Computed values

crystal  symmetry  system  method  remark  result
CsRb2SiF7  P4/mbm  -  r2SCAN meta-GGA  -  largest ω_LO among the polar modes 781 cm⁻¹
Cr3Rh3Ir2  Immm  -  r2SCAN meta-GGA  -  PDOS(E_F) of chromium 3d orbitals per eV per atom of Cr 0.74; PDOS(E_F) of rhodium 4d orbitals per eV per atom of Rh 0.61; PDOS(E_F) of iridium 5d orbitals per eV per atom of Ir 0.78
B2 MnRh  -  (111) slab, top layer half a layer of Rh, then Mn  r2SCAN meta-GGA  -  outward displacement of the outermost Rh atoms relative to the slab centre -0.32 Å
C14 ScMn2  P63/mmc  -  LAK  -  V/N 18.8 Å³/atom
CsNaO  P4/nmm  -  DFT (PBEsol)  -  K_0 17 GPa
Pa3Cu2Si4  C2/m  -  r2SCAN meta-GGA  -  average QTAIM atomic volume of Pa 21.4 Å³; average QTAIM atomic volume of Cu 15.4 Å³; average QTAIM atomic volume of Si 17.8 Å³
Zr2TiFe3  R-3m  -  PBEsol+SOC  doubtful: the result may owe much to the strain of another method's geometry  largest on-site spin moment 1.598 μB
rhombohedral Cs2O(10-14) on cubic BaSnO3(100)  -  -  r²SCAN+rVV10  -  work of separation 2.04 J/m2; shortest distance across the interface 1.99 Å; interface dipole (ID) -2.58 eV
MgPtZn  Amm2  -  r2SCAN meta-GGA  -  ΔH_f -0.63 eV per atom
C16H16Se2  P21/c  -  r²SCAN+rVV10  -  electron eff. mass (2° off the (100) normal) 1.3 m_e; b-axis electron effective mass 8.3 m_e; m_e* at 2° from c 9.5 m_e
Pb3PtS7Te  R3m  on the lattice of Sn3PtS7Te  DFT (PBEsol)  doubtful: differences from other cells or methods may come from unequal k-meshes, smearings or other settings  frequency of the lowest Γ-point optical mode (negative values denote imaginary frequencies) -51.35 cm⁻¹
Nb5Mo  Cmmm  -  PET-OMat-S (machine-learned potential)  -  ΔH_f -0.03 eV per atom
PdAu5Zn6  Immm  -  r2SCAN meta-GGA  -  perceptual lightness L* 86; CIELAB a* 9; CIELAB b* 12; CIELAB chroma C* 16
La8P4S3  C2/m  -  HSEsol  -  V/N 27.4 Å³/atom
CaMoB4  P6/mmm  -  r2SCAN meta-GGA  -  interband contribution to ε_2 at 3 eV 16; interband contribution to ε_2 at 5 eV 8.2
Cs5AgAs2  R-3m  -  r²SCAN+rVV10  -  distance to the convex hull 0.0 meV atom⁻¹; cohesive energy (E_coh) 2.14 eV per atom; ρ 4.89 g/cm³